First-principles data

formula, symmetry, theory, average DOS within approximately ±0.4 eV of the Fermi level [states/eV per atom]
1T-ZrTe2, "P-3m1, no. 164", optB86b-vdW, 0.340